DFT results

MgO4Zn3 (R-3m) by rigid-ion Morse (force field) => cell volume V (hexagonal axes) 220.0 Å³, number of formula units Z 3, volume per atom 9.168 Å³
xenotime-type lutetium phosphate by r2SCAN+D4 => cell volume V 273.0 Å³, number of atoms in the cell 24, volume per atom 11.38 Å³
rutile hafnium oxide (P4_2/mnm) by HSEsol => cell volume V 74.04 Å³, number of formula units Z 2
F6PtZn (R-3) by vdW-DF-cx => cell volume V (hexagonal axes, Z = 3) 295.6 Å³
cobalt disulfide (CoS2) (Pa-3) by r2SCAN-L => cell volume V (Z = 4) 170.4 Å³
AgAl3Y4 (Pmmm) by PET-OMAD-S (machine-learned potential) => cell volume V 182.8 Å³, number of formula units Z 1, volume per atom 22.85 Å³
CdSb2Si (I-42d) by TPSS => cell volume V (Z = 4) 493.4 Å³
Cs2F4Sr (I4/mmm) by DFT (r2SCAN) => cell volume V 334.9 Å³, number of atoms in the cell 14
NiPdRh2Sc4 (R-3m) by DFT (r2SCAN) => cell volume V (hexagonal axes, Z = 3) 400.3 Å³
Sb4SiTe7 (P-3m1) by r2SCAN+D4 => cell volume V (12 atoms) 377.8 Å³
C2Hf (P6/mmm) by DFT-PBEsol => cell volume V (Z = 1) 27.86 Å³, volume per atom 9.286 Å³
Rb3CuO2F2 (Cmcm) by r2SCAN+rVV10 => cell volume V (Z = 4) 624.3 Å³, volume per atom 19.51 Å³
Ge2InSc2 (P4/mbm) by DFT (r2SCAN) => cell volume V (Z = 2) 197.5 Å³
Eu3Pt2 (R-3) by DFT (r2SCAN) => cell volume V (hexagonal axes, 45 atoms) 1211 Å³
Ag3AuIn4Sn4 (P-43m) by DFT-PBEsol => cell volume V (12 atoms) 289.6 Å³
La2MgMoO6 (R-3) by SevenNet-l3i5 (machine-learned potential) => cell volume V (hexagonal axes) 390.6 Å³, number of atoms in the cell 30, volume per atom 13.02 Å³